Calculated properties

rhombohedral W4HfMg9Li2O24 (space group R3, #146) by r2SCAN+U, an upper bound → barrier height ΔE for switching the polarization from +P to −P 53.3 meV/atom